First-principles data

HSE gives Cu at an interstitial site in glassy Sr–Ti–O (20 at.% Sr, 20 at.% Ti and 60 at.% O) (mean across sites) (remark: this method missed its lab check; a learned potential made the glass; only 2 of 6 sites gave a value) an unrelaxed charge transition level from E$_{VBM}$, 0 → +1 in the 0 geometry of 2.52 eV, an energy separation from the vertical 0 → +1 level up to the conduction band edge of 2.28 eV, an unrelaxed charge transition level from E$_{VBM}$, -1 → 0 in the -1 geometry of 2.65 eV and an energy separation from the vertical -1 → 0 level up to the conduction band edge of 2.15 eV. r²SCAN predicts that dicopper trioxide (Fdd2) has a max. thickness-shear k² of 0.6 %, a maximum clamped-film piezoelectric constant e$_{31}$,f of 0.34 C m⁻² and a highest piezoelectric harvester figure of merit of 1.0 GPa. r²SCAN+U gives EuFrO$_{8}$W$_{2}$ (C2/c) an effective DOS N$_{v}$ (T = 300 K) of 4.4e+19 cm^-3, a separation of the two highest valence bands in the VBM spin channel of 0.09 eV and an absolute VBM↑–VBM↓ separation of 0.14 eV. r²SCAN predicts that Ti2TaFe3 (P4/mmm) has a density of states at the Fermi energy of 0.49 per eV per atom.